DFT results

Within r2SCAN+rVV10, melt-quenched amorphous Si–N–O (74 at.% Si, 17 at.% N and 9 at.% O, 2.383 g/cm3) (remark: a learned potential made the glass; this method failed its lab check; its conductivities tend to be low) is found to have a Allen-Feldman thermal conductivity (600 K) of 0.825 W/(m K). Ga11Hf4Zn (space group P4mm) was studied in r2SCAN, where its plasma frequency equals 4.61 eV, its rms Fermi velocity equals 8.08 ×10⁵ m/s, its resistivity times mean free path equals 19.8 ×10⁻¹⁶ Ω m², its lowest plasma frequency equals 3.24 eV, its highest plasma frequency equals 5.15 eV and its resistivity times mean free path along best axis equals 16.0 ×10⁻¹⁶ Ω m². Cs2SnBr4Cl2 (space group C2/m) was studied in r2SCAN+rVV10, where its computed band gap equals 2.07 eV. SiTi2 (space group Immm) was studied in HSE06, where its computed band gap equals 0.00 eV. As measured, CoPt (L1_0, P4/mmm) has a saturation moment per atom of 0.95 μB (sample only partially ordered, neutron diffraction). CoPt (space group Cm) was studied in r2SCAN, where its net magnetic moment equals 1.21 μB/atom. Al4FeIr2 (space group I4/mmm) was studied in PBEsol+DMFT, where its largest lasting moment of a d shell in the paramagnet equals 0.272 μB, its largest instantaneous moment of a d shell equals 1.656 μB and its mass enhancement of the quasiparticles equals 1.260. Within r2SCAN, Se5Ta3Te (space group Cm) (remark: doubtful) is found to have a density of states within about 0.2 eV of the Fermi level of 0.396 states/eV per atom. Within PBE0, nitrogen substituting for oxygen neighboring yttrium substituting for germanium (N_O–Y_Ge) in hexagonal germania (remark: N_O–Y_Ge can rearrange into a lower defect; the host may rearrange around N_O–Y_Ge(+1); Y_Ge can rearrange into a lower defect) is found to have a binding energy (positive if they attract) (N_O(+1) + Y_Ge(0) → N_O–Y_Ge(+1)) of 2.82 eV.